crystal	space group	functional	energy of formation [eV per atom]
Ni$_6$SnSe$_2$	I4mm	SevenNet-0 (machine-learned potential)	-0.23
Ta4Fe2N	Fd-3m	r2SCAN meta-GGA	-0.53
Zr$_6$NiAl$_2$	P$\bar{6}$2m	r2SCAN meta-GGA	-0.37
HgZr$_2$I$_4$	C2/m	r2SCAN+rVV10	-0.83